First-principles data

compound; space group; theory; result
SiGe; P63mc; r²SCAN; "cell volume V 340.8 Å³; number of formula units Z 8"
rock salt strontium selenide; -; SCAN; "cell volume V 243.2 Å³; number of atoms in the cell 8; volume per atom 30.40 Å³"
HgSb4Sn2Zn; I-4, no. 82; r2SCAN+rVV10; "cell volume V 522.4 Å³; number of formula units Z 2"
In2S3TeZn; P1, no. 1; r2SCAN+rVV10; "cell volume V (7 atoms) 183.2 Å³; volume per atom 26.17 Å³"
AlB3P2Sb2; P3m1, no. 156; r²SCAN; cell volume V (8 atoms) 139.7 Å³
HgMgO2; R-3m, no. 166; HSE; "cell volume V (hexagonal axes) 161.9 Å³; number of atoms in the cell 12"
Ge3N8SiSn2; Pm, no. 6; r²SCAN; "cell volume V 183.9 Å³; number of formula units Z 1; volume per atom 13.14 Å³"
AgIn3P2Se2; P-4m2, no. 115; GGA-PBEsol; "cell volume V 210.8 Å³; number of formula units Z 1"
Ag9Cu; C2/m, no. 12; r²SCAN; cell volume V (20 atoms) 334.8 Å³
RhRu3; I4/mmm, no. 139; r²SCAN; "cell volume V 108.6 Å³; number of formula units Z 2; volume per atom 13.57 Å³"
MnCrIr2; P2/m; PET-OMat-S (machine-learned potential); cell volume V (8 atoms) 103.4 Å³
W3MoCu2Al10; P4/mmm; GGA-PBEsol; "cell volume V (16 atoms) 230.8 Å³; volume per atom 14.43 Å³"
Cr3Rh7; C2/m; r²SCAN; "cell volume V (Z = 2) 271.8 Å³; volume per atom 13.59 Å³"
Cd2Hg2SeTe3; Fmm2, no. 42; HSE; cell volume V (32 atoms) 1080 Å³
Ag4TiTe3S; Cm; HSE; cell volume V (Z = 2) 504.2 Å³
BaAg3Si; R3m; GGA-PBEsol; "cell volume V (hexagonal axes, Z = 3) 344.6 Å³; volume per atom 22.98 Å³"